DFT results

Within DFT-PBEsol, AgAlSn [F-43m] (on the lattice of PtAlSn) (remark: without LO-TO splitting) is found to have a highest optical phonon frequency at Γ of 222 cm^-1. Pb4SSe2Te [R3m] (at 2 GPa) was studied in DFT (r2SCAN) (remark: without LO-TO splitting), where its highest optical phonon frequency at Γ equals 207 cm^-1.